## Ca₃AlP₃ [Pnma, orthorhombic], aluminum vacancy, at the chemical potential limit most favorable to the defect
r2SCAN with HSE06 band edges results
remark: further charges may be stable
formation energy with the Fermi level at midgap: 2.27 eV

## normal spinel magnesium thioindate
DD-RSH-CAM with spin-orbit coupling results
calculated band gap: 3.32 eV

## GaZr₃N₂ [P6₃/mmc, hexagonal]
r²SCAN results
Tc using a Morel–Anderson pseudopotential μ* of 0.10: 6.4 K
Tc using a Morel–Anderson pseudopotential μ* of 0.16: 2.8 K

## Ag8Zn3In2 [P2/m]
r²SCAN results
average QTAIM charge of Ag: -0.15 e
average QTAIM charge of Zn: 0.24 e
average QTAIM charge of In: 0.25 e

## Na₃Pa₂ZrTe₆ [C2/m, monoclinic]
r2SCAN+rVV10 results
electric field gradient Vzz at Zr: -2.43 ×10²¹ V/m²
Zr quadrupolar asymmetry parameter ηQ: 0.27
magnitude of CQ(Zr): 10.3 MHz
position of the highest-frequency peak in the zirconium NQR spectrum: 3.05 MHz

## ZnF₃ [R-3c, rhombohedral]
HSE06 results
calculated band gap: 0.00 eV

## Cs₂K₃NpS₆ [C2/m, monoclinic]
r2SCAN+rVV10 results
shortest Np–S bond length: 2.47 Å
shortest K–S bond length: 3.07 Å
shortest Cs–S bond length: 3.38 Å

## 15R-zinc monosulfide [R3m, rhombohedral], +1.6% (0001) biaxial strain, out-of-plane dimension fixed
r²SCAN results
static εr: 8.8
expt.: unstrained ZnS (phase not stated): static permittivity = 8.7 (polycrystal, static (0 Hz))

## ordered Cd₀.₈Zn₀.₂S [R3m, rhombohedral], under biaxial strain of +0.8% in the (0001) plane
vdW-DF2 results
calculated band gap: 1.23 eV

## SbAsSe₃ [P2₁/m, monoclinic]
r2SCAN+rVV10 shifted to the HSE06 gap results
static index of refraction (electronic only): 4.26
high-frequency relative permittivity: 18.1
RI at 589 nm: 4.42
Δn(λ → ∞): 0.866
birefringence at 589 nm: 1.273
lowest photon energy with direct absorption coefficient α_dir ≥ 1 μm⁻¹: 0.79 eV

## Cs3Tm3PaS8 [R-3m]
r2SCAN+rVV10 results
remark: 4f levels left out
energy above the convex hull: 2 meV/atom
crystallographic density Dx: 5.18 g cm⁻³
total magnetic moment μ_tot excluding 4f electrons: 0.00 μB per formula unit
ΔHf (incl. SOC): -2.117 eV atom⁻¹

## B4O5S [C2]
HSE06 results
calculated direct gap Eg^dir: 5.13 eV

## Li₃LuBi₂ [P-3m1, trigonal]
HSE06 results
calculated band gap: 0.00 eV

## BaAgTeF [P4/nmm], Dy on Ag's site
r2SCAN+rVV10 with HSE06 band edges results
remark: 4f levels left out
(-2/-1) double acceptor level above the valence band: 2.48 eV
(-2/-1) double acceptor level below the conduction band: 0.04 eV

## CsGa7 [R-3m]
HSE06 + spin-orbit coupling results
intrinsic conductivity per unit relaxation time (σ/τ) at T = 300 K: 130 ×10¹⁸ per Ω m s
intrinsic conductivity per unit relaxation time (σ/τ) at T = 600 K: 130 ×10¹⁸ per Ω m s
intrinsic conductivity per unit relaxation time (σ/τ) at T = 900 K: 120 ×10¹⁸ per Ω m s

## LaIrPtSn₂ [P4/nmm, tetragonal]
r²SCAN results
width of the hyperbolic frequency range: 0.00 eV
mean imaginary dielectric constant ε₂ due to interband transitions at wavelengths of 800 to 2500 nm: 37

## Ge₃O₄ (110) [Pbam, orthorhombic], top layer Ge, then O, from the bulk band edges
r²SCAN results
surface ionisation energy: 5.28 eV

## Sr₅Sb₂O₂ [Ima2, orthorhombic]
HSE06 with independent particles, at long wavelengths results
long-wavelength birefringence in the independent-particle approximation with HSE06 bands: 0.041
zero-frequency refractive index n(0) from HSE06 bands in the IPA: 2.46

## Sc₂Zr₈O₁₉ [P-4m2, tetragonal]
r²SCAN results
powder d_eff: 0.69 pm/V
max. d_SHG (all polarizations parallel): 0.95 pm/V
Miller coefficient: 0.011 pm/V

## Li₂HfI₆ [R-3, rhombohedral]
PET-OMAD-S+D3(BJ) (machine-learned potential) results
volume: 29.8 A^3/atom

## CuAu₃ [I4/mmm, tetragonal]
r²SCAN results
unscreened Drude plasma energy: 8.00 eV
minimum Drude plasma frequency over polarization directions: 7.68 eV
quasi-static Q_LSPR (−ε1/ε2) at 633 nm: 1.4
solar absorptivity of the opaque material: 23 %
luminous transmittance T_lum for a 10 nm thin film: 46 %
width of the hyperbolic frequency range: 0.00 eV

## C10H12CoNO7P [P-1]
HSE06 results
calculated band gap: 2.82 eV

## Sc₄ZrZn [P4/mmm, tetragonal]
r²SCAN results
reflectivity (450 nm): 46 %
reflectivity (550 nm): 47 %
reflectivity (633 nm): 53 %
reflectivity (650 nm): 54 %

## LaPdPtSb2 [P4/nmm]
r²SCAN results
N(EF): 0.27 per eV per atom

## Li₂CdI₄ [P-42m, tetragonal], under biaxial strain of -1.2% in the (001) plane
LDA results
lowest optical phonon frequency at Γ (imaginary shown as negative): 37.54 cm⁻¹
mean electronic dielectric constant ε∞: 4.223
directionally averaged long-wavelength refractive index: 2.055
optical birefringence (extraordinary minus ordinary): -0.018

## SrLa2O4 [Fd-3m], Cl on O's site, in the growth that favours it most
r2SCAN with HSE06 band edges results
remark: further charges may be stable
defect formation energy at the valence band maximum (q = +1): -3.43 eV
defect formation energy at the valence band maximum (q = -1): 6.75 eV

## SnSc₄Te₇ [P-3m1, trigonal]
r2SCAN+rVV10 results
remark: without LO-TO splitting
highest optical phonon frequency at Γ: 248 cm⁻¹

## Ca₂CuGa₆ [P-3m1, trigonal]
r²SCAN results
shortest Cu–Ga bond length: 2.57 Å
shortest Ca–Ga bond length: 3.09 Å

## ordered Hf₀.₇₅Zr₀.₂₅S₂ [R-3m, rhombohedral], p-type conduction
HSE06 + spin-orbit coupling results
maximum power factor per unit relaxation time (PF/τ) at 300 K: 16 ×10¹⁰ W/(m K² s)
maximum power factor per unit relaxation time (PF/τ) at 600 K: 37 ×10¹⁰ W/(m K² s)
maximum power factor per unit relaxation time (PF/τ) at 900 K: 61 ×10¹⁰ W/(m K² s)

## Mg₄HgSe₂Te₃ [Imm2, orthorhombic]
HSE06 results
E_f: -1.02 eV atom⁻¹

## CdInBr₃ (001) [Pnma, orthorhombic]
the study of adsorption in HSE06 (starting from r2SCAN+rVV10's structures) results
HSE06 adsorption energy of H: 1.45 eV

## Ge₄SiS₆ [Cc, monoclinic], conduction electrons
HSE06 + spin-orbit coupling results
maximum power factor per unit relaxation time (PF/τ) at 300 K: 8.9 ×10¹⁰ W/(m K² s)
maximum power factor per unit relaxation time (PF/τ) at 600 K: 19 ×10¹⁰ W/(m K² s)
maximum power factor per unit relaxation time (PF/τ) at 900 K: 24 ×10¹⁰ W/(m K² s)